LAK predicts that chalcopyrite copper gallium sulfide [I-42d] has an isotropic shear modulus of 41.1 GPa, an isotropic Young's modulus of 105 GPa, an isotropic Poisson's ratio of 0.281, an elastic constant C11 of 116 GPa, an elastic constant C12 of 60.3 GPa and an elastic constant C13 of 63.8 GPa.

r²SCAN predicts that NaTi3W2N6 [R-3m] has a calculated band gap of 0.0 eV.

HSE12s predicts that ScRuCuSn [F-43m] (on the lattice of ScCoCuSn) has a calculated band gap of 0.0 eV.

r²SCAN gives Ta2ZrMoP4 [Pmm2] (on the lattice of Ta2NbMoP4) a density of states within about 0.2 eV of the Fermi level of 0.228 states/eV per atom.